First-principles data

Calculations on CaCu5-type LaNi5 [P6/mmm] with CHGNet 0.3.0 (machine-learned potential) yield a unit cell volume (Z = 1) of 85.19 Å³.
Calculations on rhombohedral Tl<sub>4</sub>HfTe<sub>4</sub> [R-3, No. 148] with r²SCAN+rVV10 yield a unit cell volume (hexagonal axes) of 2640 Å³, a number of atoms in the cell of 81 and a volume per atom of 32.59 Å³.
With DFT-r2SCAN, we obtain for hexagonal La<sub>3</sub>Mg<sub>3</sub>IrIn<sub>2</sub> [P-62m, No. 189] a unit cell volume (Z = 1) of 242.5 Å³.
With DFT-r2SCAN, we obtain for TlBiS2 [P-6m2] a unit cell volume (Z = 1) of 122.7 Å³.
With DFT-r2SCAN, we obtain for VPO5 [P21/m] a unit cell volume (28 atoms) of 335.4 Å³.
Calculations on monoclinic NbMo<sub>3</sub>S<sub>3</sub>Se<sub>5</sub> [Pm, No. 6] with DFT (LDA) yield a unit cell volume of 229.0 Å³, a number of formula units Z of 1 and a volume per atom of 19.08 Å³.
Calculations on cubic Sn [I-43d, No. 220] with SevenNet-l3i5 (machine-learned potential) yield a unit cell volume of 339.2 Å³ and a number of atoms in the cell of 12.
With revPBE, we obtain for cubic HfSiO<sub>4</sub> [F-43m, No. 216] a unit cell volume of 577.7 Å³ and a number of atoms in the cell of 24.
Calculations on cubic SrCu<sub>2</sub> [Fd-3m, No. 227] with optPBE-vdW yield a unit cell volume (24 atoms) of 485.9 Å³.
With PET-OMAD-S (machine-learned potential), we obtain for tetragonal In<sub>4</sub>PN<sub>2</sub>Sb [P-4m2, No. 115] a unit cell volume of 174.2 Å³, a number of formula units Z of 1 and a volume per atom of 21.78 Å³.
Calculations on Cs2CoNiCl6 [P-3m1] with MACE-MPA-0 (machine-learned potential) yield a unit cell volume (10 atoms) of 284.1 Å³ and a volume per atom of 28.41 Å³.
Calculations on monoclinic IrPdGeSi [Pm, No. 6] with PET-OMat-S (machine-learned potential) yield a unit cell volume of 124.1 Å³ and a number of atoms in the cell of 8.
Calculations on BaMg4Ge2Si [P4/mmm] with HSE12 yield a unit cell volume (Z = 1) of 185.6 Å³.
With DFT-PBE, we obtain for tetragonal Al<sub>2</sub>SbBi [P-4m2, No. 115] a unit cell volume (Z = 1) of 127.3 Å³.
Calculations on trigonal Fe<sub>3</sub>As<sub>2</sub> [P-3m1, No. 164] with DFT (LDA) yield a unit cell volume of 62.21 Å³ and a number of formula units Z of 1.
Calculations on W2Ru7Co [P3m1] with PET-OMat-S (machine-learned potential) yield a unit cell volume (10 atoms) of 140.0 Å³.